crystal & space group & system & theory & surface energy [J/m2] \\
\hline
Ga2Al3AsSb4 & Cm & (010) surface, 8.6 Å film & r²SCAN & 0.62 \\
Bi$_{2}$CdSn (102) surface & I-42d & - & r²SCAN+rVV10 & 0.46 \\